DFT results

PBEsol+DMFT predicts that Mo5Ge3 in I4/mcm has a Sommerfeld coefficient γ of 12.680 mJ/(mol K²).

PBEsol+DMFT gives tetragonal Fe2NiZnN in #123 a Sommerfeld coefficient γ of 87.60 mJ/(mol K²).

PBEsol+DMFT gives a tetragonal MoIr8(100) slab in #139 (4.1 Å film) a Sommerfeld coefficient γ of 17.352 mJ/(mol K²).

PBEsol+DMFT gives orthorhombic NiPSe in #31 a Sommerfeld coefficient γ of 5.340 mJ/(mol K²).

PBEsol+DMFT gives trigonal FeCo4 in #164 a Sommerfeld coefficient γ of 58.80 mJ/(mol K²).

PBEsol+DMFT predicts that MgMoPt6 in P4/mmm has a Sommerfeld coefficient γ of 15.720 mJ/(mol K²).

PBEsol+DMFT predicts that Fe2PdAl2B2 in Cmmm has a Sommerfeld coefficient γ of 43.379 mJ/(mol K²).

PBEsol+DMFT gives tetragonal Ti2Ge in #140 a Sommerfeld coefficient γ of 4.116 mJ/(mol K²).